Calculated properties

Calculations on MgInVO4 (space group P4122) with r²SCAN+U yield a ratio of bulk modulus to shear modulus of 2.80, a longitudinal elastic wave velocity (vl) of 6.95 km/s, a transverse acoustic velocity of 3.42 km/s, an average speed of sound of 3.84 km/s, a Debye characteristic temperature of 506 K and a κph,min of 1.5 W/mK. With DFT (r2SCAN), we obtain for In3Al13S21 (space group Cm) a ratio of bulk modulus to shear modulus of 1.42, a longitudinal elastic wave velocity (vl) of 4.54 km/s, a transverse acoustic velocity of 2.73 km/s, an average speed of sound of 3.02 km/s, a Debye characteristic temperature of 315 K and a κph,min of 0.68 W/mK. Calculations on CaY2Ni4Al2 (space group C2/m) with DFT (r2SCAN) (remark: metallic, and in good metals electrons carry most of the heat) yield a ratio of bulk modulus to shear modulus of 2.61, a longitudinal elastic wave velocity (vl) of 5.17 km/s, a transverse acoustic velocity of 2.60 km/s, an average speed of sound of 2.92 km/s, a Debye characteristic temperature of 330 K and a κph,min of 0.83 W/mK. Calculations on Ba2ZnB6O12 (space group P-1) with DFT (r2SCAN) yield a ratio of bulk modulus to shear modulus of 2.07, a longitudinal elastic wave velocity (vl) of 4.46 km/s, a transverse acoustic velocity of 2.42 km/s, an average speed of sound of 2.70 km/s, a Debye characteristic temperature of 348 K and a κph,min of 0.97 W/mK. Calculations on CaGa2S4 (space group Fddd) with DFT (r2SCAN) yield a ratio of bulk modulus to shear modulus of 1.72, a longitudinal elastic wave velocity (vl) of 5.01 km/s, a transverse acoustic velocity of 2.86 km/s, an average speed of sound of 3.18 km/s, a Debye characteristic temperature of 338 K and a κph,min of 0.76 W/mK. With r²SCAN+rVV10, we obtain for Ba2Y3S6 (space group C2/m) (remark: metallic, and in good metals electrons carry most of the heat) a ratio of bulk modulus to shear modulus of 1.70, a longitudinal elastic wave velocity (vl) of 5.06 km/s, a transverse acoustic velocity of 2.90 km/s, an average speed of sound of 3.22 km/s, a Debye characteristic temperature of 318 K and a κph,min of 0.66 W/mK. Calculations on mertieite-II (Pd8Sb3) with DFT (r2SCAN) (remark: metallic, and in good metals electrons carry most of the heat) yield a ratio of bulk modulus to shear modulus of 4.17, a longitudinal elastic wave velocity (vl) of 4.20 km/s, a transverse acoustic velocity of 1.79 km/s, an average speed of sound of 2.02 km/s, a Debye characteristic temperature of 235 K and a κph,min of 0.66 W/mK. With DFT (r2SCAN), we obtain for La2Pt2Al (space group C2/c) (remark: metallic, and in good metals electrons carry most of the heat) a ratio of bulk modulus to shear modulus of 3.05, a longitudinal elastic wave velocity (vl) of 3.72 km/s, a transverse acoustic velocity of 1.78 km/s, an average speed of sound of 2.00 km/s, a Debye characteristic temperature of 209 K and a κph,min of 0.50 W/mK. With r²SCAN+U, we obtain for Ba7Mn(BO3)6 (space group R-3) a ratio of bulk modulus to shear modulus of 2.35, a longitudinal elastic wave velocity (vl) of 4.79 km/s, a transverse acoustic velocity of 2.50 km/s, an average speed of sound of 2.79 km/s, a Debye characteristic temperature of 341 K and a κph,min of 0.91 W/mK. With r²SCAN+U, we obtain for Nd4V5Si4O22 (space group P-1) a ratio of bulk modulus to shear modulus of 2.04, a longitudinal elastic wave velocity (vl) of 7.23 km/s, a transverse acoustic velocity of 3.94 km/s, an average speed of sound of 4.39 km/s, a Debye characteristic temperature of 577 K and a κph,min of 1.6 W/mK. Calculations on AgCrTiS4 (space group P2) with DFT (r2SCAN) yield a ratio of bulk modulus to shear modulus of 2.66, a longitudinal elastic wave velocity (vl) of 4.60 km/s, a transverse acoustic velocity of 2.30 km/s, an average speed of sound of 2.58 km/s, a Debye characteristic temperature of 288 K and a κph,min of 0.72 W/mK. With DFT (r2SCAN), we obtain for TaMo3 (space group Imma) (remark: metallic, and in good metals electrons carry most of the heat) a ratio of bulk modulus to shear modulus of 2.16, a longitudinal elastic wave velocity (vl) of 5.88 km/s, a transverse acoustic velocity of 3.15 km/s, an average speed of sound of 3.51 km/s, a Debye characteristic temperature of 414 K and a κph,min of 1.1 W/mK. With r²SCAN+rVV10, we obtain for In2(BF4)F (space group Cm) a ratio of bulk modulus to shear modulus of 2.18, a longitudinal elastic wave velocity (vl) of 3.31 km/s, a transverse acoustic velocity of 1.77 km/s, an average speed of sound of 1.97 km/s, a Debye characteristic temperature of 232 K and a κph,min of 0.59 W/mK. Calculations on Na5Pr4Ge4O16F (space group I-4) with DFT (r2SCAN) yield a ratio of bulk modulus to shear modulus of 2.35, a longitudinal elastic wave velocity (vl) of 5.31 km/s, a transverse acoustic velocity of 2.76 km/s, an average speed of sound of 3.09 km/s, a Debye characteristic temperature of 382 K and a κph,min of 1.0 W/mK. With DFT (r2SCAN), we obtain for TiMnRhAl (space group I-4m2) a ratio of bulk modulus to shear modulus of 2.33, a longitudinal elastic wave velocity (vl) of 5.84 km/s, a transverse acoustic velocity of 3.05 km/s, an average speed of sound of 3.42 km/s, a Debye characteristic temperature of 419 K and a κph,min of 1.1 W/mK. With DFT (r2SCAN), we obtain for ZnAlPSe (space group R3m) a ratio of bulk modulus to shear modulus of 1.89, a longitudinal elastic wave velocity (vl) of 5.81 km/s, a transverse acoustic velocity of 3.24 km/s, an average speed of sound of 3.60 km/s, a Debye characteristic temperature of 386 K and a κph,min of 0.88 W/mK.